{"formula": "trivanadium tetrasulfide (V3S4)", "sg": "P6_3/m", "xc": "DFT-r2SCAN", "heat capacity at constant pressure (T = 300 K) [J/(mol K)]": 157.5, "mass-specific heat capacity at 300 K [J g⁻¹ K⁻¹]": 0.560, "electronic heat capacity [J/(mol K)]": 2.1}
{"formula": "Pd2MnSn", "sg": "Fm-3m", "xc": "DFT-r2SCAN", "heat capacity at constant pressure (T = 300 K) [J/(mol K)]": 101.6, "mass-specific heat capacity at 300 K [J g⁻¹ K⁻¹]": 0.262, "electronic heat capacity [J/(mol K)]": 1.2}
{"formula": "γ-Nb4N3", "sg": "I4/mmm", "xc": "DFT-r2SCAN", "heat capacity at constant pressure (T = 300 K) [J/(mol K)]": 142.8, "mass-specific heat capacity at 300 K [J g⁻¹ K⁻¹]": 0.345, "electronic heat capacity [J/(mol K)]": 2.1}
{"formula": "L12 FePd3", "xc": "DFT-r2SCAN", "heat capacity at constant pressure (T = 300 K) [J/(mol K)]": 100.0, "mass-specific heat capacity at 300 K [J g⁻¹ K⁻¹]": 0.266, "electronic heat capacity [J/(mol K)]": 1.6}
{"formula": "ruthenium metal (Ru)", "sg": "P6_3/mmc", "xc": "DFT-r2SCAN", "heat capacity at constant pressure (T = 300 K) [J/(mol K)]": 24.7, "mass-specific heat capacity at 300 K [J g⁻¹ K⁻¹]": 0.245, "electronic heat capacity [J/(mol K)]": 0.7, "expt.": "Ru (hcp, P63/mmc): heat capacity 24.06 J/(mol K) (298 K)"}
{"formula": "Fe3Ge", "sg": "Pm-3m", "xc": "DFT-r2SCAN", "heat capacity at constant pressure (T = 300 K) [J/(mol K)]": 95.2, "mass-specific heat capacity at 300 K [J g⁻¹ K⁻¹]": 0.396, "electronic heat capacity [J/(mol K)]": 1.2}
{"formula": "MgNi3B2", "sg": "P6422", "xc": "DFT-r2SCAN", "heat capacity at constant pressure (T = 300 K) [J/(mol K)]": 122.4, "mass-specific heat capacity at 300 K [J g⁻¹ K⁻¹]": 0.552, "electronic heat capacity [J/(mol K)]": 1.2}
{"formula": "tetragonal chromium monoboride (CrB)", "sg": "I4_1/amd", "xc": "DFT-r2SCAN", "heat capacity at constant pressure (T = 300 K) [J/(mol K)]": 34.4, "mass-specific heat capacity at 300 K [J g⁻¹ K⁻¹]": 0.548, "electronic heat capacity [J/(mol K)]": 0.8, "expt.": "CrB (Cmcm): heat capacity 8.561 cal/(mol K) (298 K)"}
{"formula": "V3Co", "sg": "Pm-3n", "xc": "DFT-r2SCAN", "heat capacity at constant pressure (T = 300 K) [J/(mol K)]": 92.4, "mass-specific heat capacity at 300 K [J g⁻¹ K⁻¹]": 0.437, "electronic heat capacity [J/(mol K)]": 2.0}
{"formula": "ZrSi2", "sg": "Cmcm", "xc": "DFT-r2SCAN", "heat capacity at constant pressure (T = 300 K) [J/(mol K)]": 66.9, "mass-specific heat capacity at 300 K [J g⁻¹ K⁻¹]": 0.453, "electronic heat capacity [J/(mol K)]": 0.6, "expt.": "heat capacity 64.4 J/(mol K) (298 K)"}
{"formula": "L10 FePt", "sg": "P4/mmm", "xc": "DFT-r2SCAN", "heat capacity at constant pressure (T = 300 K) [J/(mol K)]": 49.6, "mass-specific heat capacity at 300 K [J g⁻¹ K⁻¹]": 0.198, "electronic heat capacity [J/(mol K)]": 0.8}
{"formula": "epsilon-Fe2N-type tungsten semicarbide (W2C)", "xc": "DFT-r2SCAN", "heat capacity at constant pressure (T = 300 K) [J/(mol K)]": 61.2, "mass-specific heat capacity at 300 K [J g⁻¹ K⁻¹]": 0.161, "electronic heat capacity [J/(mol K)]": 1.2}